AlGa3N4 (space group P-43m) by DFT (LDA) => unit cell volume 87.03 Å³, number of formula units Z 1, volume per atom 10.88 Å³
In3 Se4 (space group R-3m) by DFT-PBEsol => unit cell volume (hexagonal axes, 21 atoms) 523.1 Å³
scheelite-type PbMoO4 by PET-OMAD-S (machine-learned potential) => unit cell volume (24 atoms) 353.5 Å³
Al2 Fe3 Si4 (space group Cmcm) by DFT (r2SCAN) => unit cell volume 438.5 Å³, number of formula units Z 4
PbFCl-type LaOI (space group P4/nmm) by DFT-PBE => unit cell volume (6 atoms) 179.6 Å³
Co1 Fe3 (space group Immm) by PET-OMat-S (machine-learned potential) => unit cell volume 92.23 Å³, number of formula units Z 2
Sn (space group P63/mmc) by DFT (r2SCAN) => unit cell volume (8 atoms) 282.7 Å³, volume per atom 35.34 Å³
4H-SiC (space group P6_3mc) by PBE+D3(BJ) => unit cell volume (8 atoms) 82.19 Å³
Au3CuSn4 (space group P2/m) by DFT-PBEsol => unit cell volume (Z = 1) 172.0 Å³, volume per atom 21.50 Å³
Al1 Ga1 In2 Se1 Te3 (space group Immm) by SevenNet-l3i5 (machine-learned potential) => unit cell volume 446.1 Å³, number of formula units Z 2
Pt2 Si2 Zn1 (space group C2/m) by r²SCAN-L => unit cell volume (10 atoms) 163.1 Å³
Y5ZrP6 (space group C2/m) by DFT (r2SCAN) => unit cell volume (24 atoms) 528.0 Å³